Simulation summary

Q: What does PBEsol give for AlCuAg2 [P2/m, monoclinic]?
A: The computed electronic band gap is 0.00 eV.

Q: What does r2SCAN give for SnScLa2O [P4/mmm, tetragonal]?
A: The total magnetic moment per atom is 0.00 μ_B/atom.